Computed values

1. RhAg8 in #139: r2SCAN meta-GGA energy of formation 0.08 eV per atom
2. PrCuAl3 in #107: r2SCAN meta-GGA energy of formation -0.51 eV per atom
3. NiV2F12 in #2: r2SCAN+rVV10 energy of formation -2.84 eV per atom
4. Na15LiSi7O20(O2)2 in #1: HSE06 hybrid DFT energy of formation -2.21 eV per atom
5. Ni(NO3)2 in P21/c: r2SCAN+U energy of formation -0.59 eV per atom [expt.: Ni(NO3)2 (phase not stated): formation enthalpy = -0.478 eV/atom (298 K)]
6. Ta4CoBe in #124: r2SCAN meta-GGA energy of formation -0.16 eV per atom
7. Ti1−xHfx (x = 0.5) in #194, random-alloy phase: r2SCAN meta-GGA energy of formation 0.05 eV per atom
8. Na2HgSiSe4 in #121: HSE06 hybrid DFT energy of formation -0.75 eV per atom
9. Ta3Ni2 in I4/mmm: HSE06 hybrid DFT (remark: doubtful: it includes the strain energy of another functional's geometry) energy of formation -0.16 eV per atom
10. BaSc2(P2O7)2 in #2: r2SCAN meta-GGA energy of formation -2.99 eV per atom
11. ScHfSiAs in #160: r2SCAN meta-GGA energy of formation -1.01 eV per atom
12. Zr3Pd2Al in #123: r2SCAN meta-GGA energy of formation -0.55 eV per atom
13. ScAlCO in #186: HSEsol energy of formation -1.91 eV per atom
14. NiRhCu in #11: r2SCAN meta-GGA energy of formation 0.04 eV per atom
15. Sr3WP4 in #173: r2SCAN meta-GGA energy of formation -0.90 eV per atom
16. Tl2ZrBr6 in #148: r2SCAN+rVV10 energy of formation -1.57 eV per atom